First-principles data

optPBE-vdW predicts that RbZnInCl6 in P312 has a cell volume of 267.9 Å³ and a number of atoms in the cell of 9.
MACE-MPA-0 (machine-learned potential) predicts that tetragonal In₄AlP₄Sb in I-4 has a unit cell volume of 533.9 Å³, a number of formula units Z of 2 and a volume per atom of 26.70 Å³.
r²SCAN+rVV10 predicts that orthorhombic BaNiC₂ in Cmcm has a cell volume (Z = 4) of 248.5 Å³ and a volume per atom of 15.53 Å³.
r²SCAN gives trigonal ScIn₅N₆ in P3m1 a unit cell volume (12 atoms) of 184.5 Å³.
PBEsol+D3(BJ) gives tetragonal AuCu₅Al₂ in I4/mmm a unit cell volume of 197.3 Å³ and a number of formula units Z of 2.
PET-OMat-S (machine-learned potential) predicts that rhombohedral Cs₂Ni₃ZrF₁₂ in R-3m has a unit-cell volume (hexagonal axes) of 922.9 Å³ and a number of atoms in the cell of 54.
HSE predicts that TaPd2Al in P4/mmm has a conventional cell volume of 60.15 Å³, a number of atoms in the cell of 4 and a volume per atom of 15.04 Å³.
vdW-DF-cx predicts that WPt2S2Se4 in P3m1 has a unit-cell volume of 180.5 Å³ and a number of atoms in the cell of 9.
GGA-PBEsol predicts that orthorhombic LiAuS in Cmcm has a unit cell volume of 266.8 Å³, a number of atoms in the cell of 12 and a volume per atom of 22.23 Å³.
OFR2 gives Li3MgO in Pm-3m a volume of the unit cell (5 atoms) of 67.73 Å³ and a volume per atom of 13.55 Å³.
r²SCAN predicts that colquiriite-type LiCaGaF₆ has a cell volume V of 217.1 Å³, a number of formula units Z of 2 and a volume per atom of 12.06 Å³.
PET-OMAD-S (machine-learned potential) gives hexagonal MgPb₃ in P-6m2 a volume of the conventional unit cell of 112.1 Å³ and a number of formula units Z of 1.